First-principles data

monoclinic C8H5NiS3Se2 (P21); r2SCAN+rVV10; energy separation to the next valence band of the same spin: 0.00 eV
triclinic FeSb4O12 (P1); r2SCAN+U; energy separation to the next valence band of the same spin: 0.02 eV